Calculated properties

We ran r²SCAN+U+rVV10 on CuH10As4O16 (space group P-1) and found that its distance to the convex hull is 6 meV/atom and its density is 3.39 g/cm3. When C4H5N (space group Pnma) is calculated with r²SCAN+rVV10, the distance to the convex hull is 179 meV/atom, the E_coh is 4.76 eV/atom and the density is 1.25 g/cm3. When C22H18Cl4O4 (space group C2/m) is calculated with r²SCAN+rVV10, the distance to the convex hull is 230 meV/atom, the E_coh is 4.97 eV/atom and the density is 1.64 g/cm3. We ran r²SCAN+rVV10 on CmSCl (space group P21/c) and found that its distance to the convex hull is 7 meV/atom, its E_coh is 5.28 eV/atom, its density is 6.74 g/cm3, its total moment μ_tot is 0.00 μB per formula unit and its formation enthalpy with spin-orbit coupling is -2.408 eV/atom. When Li3Sm2YTe6 (space group C2/m) is calculated with r²SCAN+rVV10 (remark: 4f levels left out), the distance to the convex hull is 1 meV/atom, the density is 5.60 g/cm3 and the formation enthalpy with spin-orbit coupling is -1.518 eV/atom. When MgPa2S5 (space group Pbam) is calculated with r2SCAN, the distance to the convex hull is 52 meV/atom, the E_coh is 5.47 eV/atom, the density is 6.56 g/cm3 and the formation enthalpy with spin-orbit coupling is -1.817 eV/atom. We ran r2SCAN on La5As2O10Cl (space group C2/m) and found that its distance to the convex hull is 0.0 meV/atom, its E_coh is 6.18 eV/atom and its density is 5.71 g/cm3. We ran r2SCAN on Ac2ClF5 (space group Immm) and found that its distance to the convex hull is 51 meV/atom, its E_coh is 5.84 eV/atom, its density is 6.28 g/cm3 and its formation enthalpy with spin-orbit coupling is -4.241 eV/atom. We ran r²SCAN+rVV10 on RbAgBr6 (space group P-1) and found that its distance to the convex hull is 91 meV/atom, its E_coh is 2.17 eV/atom and its density is 4.01 g/cm3. When RbTmO2 (space group R-3m) is calculated with r2SCAN (remark: 4f levels left out), the distance to the convex hull is 0.0 meV/atom and the density is 7.27 g/cm3. When YFeF6 (space group C2/m) is calculated with r²SCAN+U+rVV10, the distance to the convex hull is 133 meV/atom and the density is 4.12 g/cm3. We ran r²SCAN+rVV10 on LiAgPo (space group F-43m) and found that its distance to the convex hull is 69 meV/atom, its E_coh is 2.84 eV/atom, its density is 6.99 g/cm3 and its formation enthalpy with spin-orbit coupling is -0.354 eV/atom. We ran r²SCAN+rVV10 on Cs2PaI6 (space group Fm-3m) and found that its distance to the convex hull is 0.0 meV/atom, its E_coh is 3.42 eV/atom, its density is 5.00 g/cm3 and its formation enthalpy with spin-orbit coupling is -1.502 eV/atom. When RbPHS3 (space group C2/m) is calculated with r2SCAN, the distance to the convex hull is 0.0 meV/atom, the E_coh is 3.25 eV/atom and the density is 2.49 g/cm3. When CsAsSe2 (space group P21/c) is calculated with r²SCAN+rVV10, the distance to the convex hull is 0.0 meV/atom, the E_coh is 3.07 eV/atom and the density is 4.54 g/cm3. We ran r2SCAN on Gd2OSe2 (space group Pnma) and found that its distance to the convex hull is 0.0 meV/atom, its E_coh is 5.93 eV/atom and its density is 7.14 g/cm3.